{"formula": "ZnBeNi2", "sg": "P4/mmm", "xc": "r2SCAN", "rigidity modulus [GPa]": 93, "tensile modulus [GPa]": 239}
{"formula": "ThSi", "sg": "Pnma", "measured": "formation enthalpy -126 kJ/mol (298 K)", "xc": "HSE06", "E_f [eV atom⁻¹]": -0.83}
{"formula": "ZnLuIn", "sg": "P-62m", "xc": "AM05", "remark": "doubtful", "density of electronic states g(E) within roughly 0.2 eV on either side of the Fermi level [states/eV per atom]": 0.365}
{"formula": "ilmenite NaSbO3", "sg": "R-3", "case": "electrons as charge carriers", "xc": "r2SCAN + SOC", "(S²σ/τ)_max at T = 300 K [×10¹⁰ W/(m K² s)]": 2.7, "(S²σ/τ)_max at T = 600 K [×10¹⁰ W/(m K² s)]": 7.5, "(S²σ/τ)_max at T = 900 K [×10¹⁰ W/(m K² s)]": 13}